Calculated properties

At the r2SCAN+rVV10 level, SnPuRbI6 (P312) shows a convex hull distance ΔE_hull of 36 meV/atom, an E_coh of 3.03 eV per atom, a calculated density of 4.71 g/cm³ and a formation energy with SOC of -1.140 eV per atom.